DFT results

MgZrPt2Sb2 (I-42d); r²SCAN; √⟨u_c²⟩ of Mg at 298 K 0.090 Å; u$_{rms}$ of Mg perpendicular to c at 298 K 0.092 Å; √⟨u_c²⟩ of Zr at 298 K 0.064 Å; u$_{rms}$ of Zr perpendicular to c at 298 K 0.064 Å; √⟨u_c²⟩ of Pt at 298 K 0.072 Å; u$_{rms}$ of Pt perpendicular to c at 298 K 0.071 Å